First-principles data

1. Cl2Hg2Se (I-4m2): r2SCAN conventional cell volume 290.7 Å³, number of formula units Z 2